Computed values

At the r2SCAN level, BaAu2Cd5 (space group Immm, no. 71) shows a density of 9.21 g/cm³, a signed distance to the hull of all other phases (positive above) of 23 meV per atom, a cohesive energy E_c of 2.16 eV/atom and a D(E_F) of 0.42 per eV per atom.

According to r2SCAN, Pt2Te (space group Pnma, no. 62) has a density of 14.27 g/cm³, a signed distance to the hull of all other phases (positive above) of 166 meV per atom, a cohesive energy E_c of 4.63 eV/atom and a D(E_F) of 0.46 per eV per atom.